Task: estimate the PBE0 result for orthorhombic Zr₁₂Sn₂TcSiO₃₂ (Fmm2, No. 42) (remark: the magnetic order is undecided).
Answer: net magnetic moment 3.00 μB per formula unit

Task: estimate the PBEsol result for tetragonal Co₄Ni (I4/m, No. 87).
Answer: net magnetic moment 7.07 μB per formula unit

Task: estimate the r²SCAN result for orthorhombic Ba₂Pd₂Sn (Fdd2, No. 43).
Answer: net magnetic moment 0.00 μB per formula unit

Q: What does r2SCAN+rVV10 give for cubic perovskite CsAuCl₃?
A: The net magnetic moment is 0.00 μB per formula unit.

Q: What does r²SCAN give for monoclinic Ba₄SrIr (C2/c, No. 15)?
A: The net magnetic moment is 0.61 μB per formula unit.

Task: estimate the PBEsol result for tetragonal La₂PdPtGe₄Si₂ (P4mm, No. 99).
Answer: net magnetic moment 0.00 μB per formula unit

Task: estimate the r²SCAN result for Cs3RbV2F12 (P-4m2) (remark: another spin order may be lower).
Answer: net magnetic moment 2.00 μB per formula unit

Task: estimate the r2SCAN+rVV10 result for cubic Ag₃CuBr₄ (P-43m, No. 215).
Answer: net magnetic moment 0.00 μB per formula unit

Task: estimate the HSE06 result for β-MgMoO4 (C2/m).
Answer: net magnetic moment 0.00 μB per formula unit

Q: What does r2SCAN+U give for monoclinic MnV₃O₅ (P2₁/m, No. 11)?
A: The net magnetic moment is 0.00 μB per formula unit.

Task: estimate the HSE06+D3 result for monoclinic Hg₂Sn₃S₈ (C2/m, No. 12).
Answer: net magnetic moment 0.00 μB per formula unit

Task: estimate the r²SCAN result for Ti6Pd5Au (Immm).
Answer: net magnetic moment 0.00 μB per formula unit

Q: What does HSE06 give for hexagonal MnP₂ (P6/mmm, No. 191) (remark: not the ground state)?
A: The net magnetic moment is 0.00 μB per formula unit.

Q: What does r²SCAN give for trigonal AgAu₂In₂ (P-3m1, No. 164)?
A: The net magnetic moment is 0.00 μB per formula unit.

Task: estimate the r²SCAN result for orthorhombic Ti₃FeRh₂ (Cmmm, No. 65).
Answer: net magnetic moment 1.16 μB per formula unit

Q: What does r²SCAN give for monoclinic MoCrC (P2₁/c, No. 14)?
A: The net magnetic moment is 0.00 μB per formula unit.